{"formula": "Hf6ZrTiN2", "sg": "P4/mmm", "case": "P4/mmm order with 33% unlike pairs", "xc": "DFT-PBEsol", "volume per atom [Å^3/atom]": 17.4}
{"formula": "SrSn2Te3", "sg": "P-3m1", "xc": "rev-vdW-DF2", "lowest zone-center optical phonon frequency (negative if imaginary) [cm-1]": 29.56}
{"formula": "orthorhombic CoNiInSb", "sg": "Pmma, orthorhombic", "case": "neutral point defect Co(In), simulation box of 32 atoms", "xc": "PBEsol+DMFT", "largest persistent d-electron local moment in the paramagnet [Bohr magnetons]": 1.634, "largest equal-time local magnetic moment of any d shell [Bohr magnetons]": 1.913}
{"formula": "trigonal BeCN2", "sg": "P-3c1, trigonal", "xc": "DFT-r2SCAN", "mean surface energy of the equilibrium morphology [J/m²]": 0.51, "degree of flatness of the equilibrium particle shape": 1, "elongation of the Wulff polyhedron": 4.39, "ECS sphericity": 0.74, "formation energy ΔEf for a 5 nm crystallite [eV atom⁻¹]": -0.517}